Simulation summary

hybrid DFT (HSE06) gives Sr2CuInO3S [P4/nmm] an electronic permittivity of 4.54, a refractive index of 2.13, a birefringence of 0.083, a reflectance below the gap of 0.131 and an electronic polarisability of 16.8 Å³ per formula unit.

hybrid DFT (HSE06) gives Na2Ti3Cl8 [C2/m] an electronic permittivity of 2.86, a refractive index of 1.69, a birefringence of 0.126, a reflectance below the gap of 0.066 and an electronic polarisability of 29.1 Å³ per formula unit.

hybrid DFT (HSE06) predicts that SrMnIrO6 [P312] has an electronic permittivity of 5.89, a refractive index of 2.43, a birefringence of 0.766, a reflectance below the gap of 0.173 and an electronic polarisability of 17.7 Å³ per formula unit.

hybrid DFT (HSE06) gives Ba2Ga2SiO7 [P21] an electronic permittivity of 2.96, a refractive index of 1.72, a birefringence of 0.004, a reflectance below the gap of 0.070 and an electronic polarisability of 17.5 Å³ per formula unit.

DFT (r2SCAN) predicts that Y2CrO6 [I-42m] has an electronic permittivity of 4.05, an ionic permittivity of 8.43, a refractive index of 2.01, a birefringence of 0.025, a reflectance below the gap of 0.113 and an electronic polarisability of 14.7 Å³ per formula unit.

DFT (r2SCAN) gives LuCuS2 [P3m1] an electronic permittivity of 7.68, an ionic permittivity of 6.26, a refractive index of 2.77, a birefringence of 0.046, a reflectance below the gap of 0.221 and an electronic polarisability of 12.8 Å³ per formula unit.

DFT (r2SCAN) gives iron diboride (FeB2) [Pnma] an electronic permittivity of 30.37, a lowest optical vibration at Γ of 247 cm⁻¹ and a highest vibration at Γ, with the longitudinal shift of 947 cm⁻¹.

hybrid DFT (HSE06) gives CsNb(PO4)2 [C2/m] an electronic permittivity of 2.82, a refractive index of 1.68, a birefringence of 0.105, a reflectance below the gap of 0.064 and an electronic polarisability of 18.3 Å³ per formula unit.

DFT (r2SCAN) gives BaTh(PO4)2 [C2/c] an electronic permittivity of 3.15, an ionic permittivity of 11.3, a refractive index of 1.77, a birefringence of 0.099, a reflectance below the gap of 0.078 and an electronic polarisability of 16.2 Å³ per formula unit.

Experiment gives MgCr2O4 (Fd-3m) a refractive index of 2.08 (at 589 nm). r2SCAN+U and HSE06 predicts that magnesium chromite (MgCr2O4) [Cmcm] has an electronic permittivity of 4.60, an ionic permittivity of 11.3, a refractive index of 2.15, a birefringence of 0.056, a reflectance below the gap of 0.133 and an electronic polarisability of 8.54 Å³ per formula unit.

DFT (r2SCAN) gives HZO (HfZrO4) [P21] an electronic permittivity of 4.87, an ionic permittivity of 18.8, a refractive index of 2.21, a birefringence of 0.059, a reflectance below the gap of 0.142 and an electronic polarisability of 9.09 Å³ per formula unit.

hybrid DFT (HSE06) gives neodymium cuprate (Nd2CuO4) [Cmce] an electronic permittivity of 4.70, a refractive index of 2.17, a birefringence of 0.055, a reflectance below the gap of 0.136 and an electronic polarisability of 12.1 Å³ per formula unit.

hybrid DFT (HSE06) gives BaAg2SiSe3S [Cm] an electronic permittivity of 6.04, a refractive index of 2.46, a birefringence of 0.208, a reflectance below the gap of 0.178 and an electronic polarisability of 29.9 Å³ per formula unit.

hybrid DFT (HSE06) gives MgInBr3 [Pnma] an electronic permittivity of 4.41, a refractive index of 2.10, a birefringence of 0.052, a reflectance below the gap of 0.126 and an electronic polarisability of 17.9 Å³ per formula unit.

DFT (r2SCAN) predicts that CsTaB2O6 [Pmn21] has an electronic permittivity of 3.21, an ionic permittivity of 10.9, a refractive index of 1.79, a birefringence of 0.022, a reflectance below the gap of 0.080 and an electronic polarisability of 14.8 Å³ per formula unit.

r2SCAN and r2SCAN+rVV10 predicts that Cd5Te4S [R3m] has an electronic permittivity of 7.29, an ionic permittivity of 3.36, a refractive index of 2.70, a birefringence of 0.010, a reflectance below the gap of 0.211 and an electronic polarisability of 52.6 Å³ per formula unit.